DFT results

Formula; Space group; Theory; K/G; Longitudinal speed of sound [km/s]; Transverse acoustic velocity [km/s]; Mean sound velocity vm [km/s]; T_Debye [K]; Glass limit of κ_lat [W/(m·K)]
cubic NaMgRhH6; F-43m; r²SCAN; 1.53; 5.54; 3.27; 3.62; 524; 1.6